[r2SCAN+rVV10] Ba2Au2Te (R-3m, #166): unit cell volume (hexagonal axes, 15 atoms) = 506.4 Å³, volume per atom = 33.76 Å³